Simulation summary

LiLuTe2 in P-421m, No. 113, compare: structure by BEEF-vdW against the same structure -> BEEF-vdW energy relative to the lower-energy structure reported in its trial 42 meV atom⁻¹